{"formula": "GaAlCd4Mg2", "sg": "Amm2", "case": "1 + 1 superlattice", "xc": "r2SCAN meta-GGA", "remark": "doubtful: the cells may differ in a second way, such as a distortion that only some of them made, so their differences needn't come from the stated change", "average DOS within approximately ±0.4 eV of the Fermi level [states/eV per atom]": 0.283}
{"formula": "ZrNbN2", "sg": "P63mc", "case": "neutral H interstitial, 32-atom cell", "xc": "HSE06 hybrid DFT", "average DOS within approximately ±0.4 eV of the Fermi level [states/eV per atom]": 0.279}
{"formula": "1T-TiTe2", "sg": "P-3m1", "xc": "DFT-LDA", "average DOS within approximately ±0.4 eV of the Fermi level [states/eV per atom]": 0.517}
{"formula": "Ba3Ga2Al3", "sg": "P63/mmc", "case": "In substituting for Ga, 1 in 8", "xc": "TM", "average DOS within approximately ±0.4 eV of the Fermi level [states/eV per atom]": 0.472}
{"formula": "In6O", "sg": "R-3m", "xc": "DFT-LDA", "average DOS within approximately ±0.4 eV of the Fermi level [states/eV per atom]": 0.394}
{"formula": "GaInAg2Pt4", "sg": "P4/mmm", "case": "1 + 1 superlattice", "xc": "SCAN", "average DOS within approximately ±0.4 eV of the Fermi level [states/eV per atom]": 0.257}
{"formula": "Nb2LaSi2C", "sg": "P4/mmm", "xc": "OFR2", "average DOS within approximately ±0.4 eV of the Fermi level [states/eV per atom]": 0.562}
{"formula": "Sr4Nb3O10", "sg": "I4/mmm", "case": "Y substituting for Sr (9-fold site), 1 in 8", "xc": "r2SCAN+SOC", "average DOS within approximately ±0.4 eV of the Fermi level [states/eV per atom]": 0.282}
{"formula": "EuCa3Ge2As4", "sg": "Cm", "xc": "r2SCAN meta-GGA", "average DOS within approximately ±0.4 eV of the Fermi level [states/eV per atom]": 0.625, "spin polarization ratio near the Fermi energy [%]": 92.85, "maximum site-projected spin moment [Bohr magnetons]": 6.536}
{"formula": "Sn4IrNi3La2", "sg": "C222", "xc": "HSE12s", "average DOS within approximately ±0.4 eV of the Fermi level [states/eV per atom]": 0.498}
{"formula": "V3TiC4", "sg": "Pm-3m", "xc": "r2SCAN meta-GGA", "average DOS within approximately ±0.4 eV of the Fermi level [states/eV per atom]": 0.487, "VRH shear modulus G [GPa]": 220.8, "polycrystalline Young's modulus (Hill) [GPa]": 533.3, "maximum phonon frequency at Γ (simulation cell) [cm-1]": 699.8, "energy relative to the composition-weighted average of TiC and VC in their Fm-3m forms [meV atom⁻¹]": 14.53, "ν_H": 0.208}
{"formula": "C38-type AlMnGe", "case": "Zn_{Ge}, 1 in 8", "xc": "r2SCAN+rVV10", "average DOS within approximately ±0.4 eV of the Fermi level [states/eV per atom]": 0.333, "spin polarization ratio near the Fermi energy [%]": 7.79, "total magnetic moment per cell [Bohr magnetons]": 17.38, "maximum site-projected spin moment [Bohr magnetons]": 2.439}
{"formula": "InZn3Ba6Ge4", "sg": "C2", "xc": "DFT-LDA", "average DOS within approximately ±0.4 eV of the Fermi level [states/eV per atom]": 0.596}
{"formula": "ZnMgSi", "sg": "F-43m", "xc": "BEEF-vdW", "average DOS within approximately ±0.4 eV of the Fermi level [states/eV per atom]": 0.113, "maximum phonon frequency at Γ (simulation cell) [cm-1]": 312.7}
{"formula": "AlInPSb", "sg": "P21/m", "xc": "HSE06 hybrid DFT", "average DOS within approximately ±0.4 eV of the Fermi level [states/eV per atom]": 0.236}
{"formula": "CoIr9Ru2", "sg": "P4/mmm", "case": "-0.5% biaxial strain in the (100) plane", "xc": "DFT (PBEsol)", "average DOS within approximately ±0.4 eV of the Fermi level [states/eV per atom]": 0.983, "spin polarization ratio near the Fermi energy [%]": -0.43, "strain energy E_s [meV atom⁻¹]": 1.473, "average in-plane stress (tensile positive) [GPa]": -3.422}